At the r²SCAN+rVV10 level, Fd-3m C(100) on P42/mnm MoO2(001) (remark: this method missed its lab check) shows an electronic permittivity of the film along the normal of 5.80.
At the DFT-PBEsol level, a (100) slab of MnAu2Ag6 (C2/m) (11.7 Å thick film) shows a work function of 4.3 eV.
At the DFT-PBEsol level, ScMn2Ga4 (I4/mmm) shows a volume of 14 Å³/atom.
At the DFT-r2SCAN level, MoPt12Zn3 (P4/mmm) shows a site moments (Mo) of 0.46 μB.
At the DFT-r2SCAN level, T2-MgAl2C2 (P-3m1) shows a density of 2.98 g/cm³, an energy above competing phases of -35 meV/atom and a cohesive energy of 5.01 eV/atom.
At the DFT-r2SCAN level, Fe3CoPd4 (C2/m) shows a computed band gap of 0.0 eV.
At the DFT-r2SCAN level, CaRuIrC2 (I-4m2) shows a quadrupole coupling size (Ru) of 104 MHz, a highest NQR line (Ru) of 31.2 MHz and a field gradient Vzz (C) of -0.43 ×10²¹ V/m².
At the DFT-HSE06 level, the (001) surface of Pd3Ag2Sn (P2/m) (6.9 Å film) shows a density of states within about 0.2 eV of the Fermi level of 0.242 states/eV per atom.
At the DFT-HSE06 level, the Ta–Si complex (Ta_Zr–Si_Zr) in m-zirconia shows a net spin moment (charge +2) of 1 μB, a net spin moment (charge +1) of 0 μB and a net spin moment (charge -1) of 0 μB.
According to DFT-r2SCAN, Na2Ba6Cr2Ru2O17 (P63/mmc) has a nearest neighbours (Cr–O) of 1.67 Å, a nearest neighbours (Ru–O) of 1.88 Å, a nearest neighbours (Na–O) of 2.25 Å and a nearest neighbours (Ba–O) of 2.63 Å.
According to DFT-r2SCAN, TiCoBi (F-43m) (remark: signs depend on the cell's orientation) has a piezoelectric strain coefficient (d14) of -34.1 pC/N.
At the DFT-r2SCAN level, PtAg3 (C2/m) shows an electrons per atom (filled shells, Pt 5d) of 9.3, a band centre from the Fermi level (filled shells, Pt 5d) of -2.38 eV, an electrons per atom (filled shells, Ag 4d) of 9.9 and a band centre from the Fermi level (filled shells, Ag 4d) of -4.66 eV.